Calculated properties

| compound | space group | system | theory | input bandgap (HSE06+SOC) [eV] |
|---|---|---|---|---|
| Sr4ZrN4 | P-1 | - | r2SCAN's bands fitted to HSE06's (with spin-orbit coupling) | 1.76 |
| Sr2Ti3O8 | C2/m | - | r2SCAN's bands fitted to HSE06's (with spin-orbit coupling) | 4.47 |
| Li2Ti2NiPdIn2 | P-4m2 | temperature: 600, bands: hse06, carriers: holes, doping: 19 | r2SCAN's bands fitted to HSE06's (with spin-orbit coupling) | 0.60 |
| hexagonal antiperovskite Ba3BiN | - | - | r2SCAN's bands fitted to HSE06's (with spin-orbit coupling) | 1.03 |
| BiSbSe3S | Cm | temperature: 600, bands: hse06, carriers: electrons, doping: 19 | r2SCAN's bands fitted to HSE06's (with spin-orbit coupling) | 1.04 |
| La2GeI2 | R-3m | temperature: 900, bands: hse06, carriers: electrons, doping: 19 | r2SCAN's bands fitted to HSE06's (with spin-orbit coupling) | 0.63 |